Computed values

At the r2SCAN+rVV10 level, FrEuSb in P4/nmm, no. 129 shows an energy above hull of 0.0 meV/atom, a density of 5.98 g/cm³ and a formation energy with spin-orbit coupling of -0.940 eV/atom.